Computed values

Crystal, Space group, System, Functional, Remark, Theoretical band gap [eV]
Na2PtSe2, Cmc21, -, WC, -, 0.81
Rb10LaIr9O30, No. 166, -, hybrid DFT (HSE06), -, 1.16
Bi2O2Se, C2/c, -, hybrid DFT (HSE06), -, 1.61
La2Co3Sn, No. 166, -, DFT (r2SCAN), -, 0.00
Sc4As3N, Pm-3m, -, DFT (PBEsol), -, 0.00
CoAuS2, P2/c, -, hybrid DFT (HSE06), -, 0.75
Na3NdTm2Te6, C2/m, -, hybrid DFT (HSE06), 4f levels left out, 1.78
KLi3PbO4, No. 2, -, hybrid DFT (HSE06), -, 3.00
C4OS5, No. 7, at 8 GPa, HSE12s, -, 1.80
Ti2Zn2In, No. 83, -, DFT (r2SCAN), -, 0.00
CrO2Cl2, P21, at 1.5 GPa, MS1, -, 2.50
AgCrF4, No. 14, -, hybrid DFT (HSE06), -, 3.50